formula, symmetry, functional, real relative permittivity (n² − k²) at 633 nm, imaginary part of the dielectric constant at a wavelength of 633 nm
Fe2NiGaN, "P4/mmm, no. 123", DFT-r2SCAN, 8.2, 23
LaYPd5Ga2, "P4/mmm, no. 123", DFT-r2SCAN, -4.5, 21
Ti2VAg, "P4/mmm, no. 123", DFT-r2SCAN, 3.4, 23
Ag5Al4, C2/m, DFT-r2SCAN, -15, 21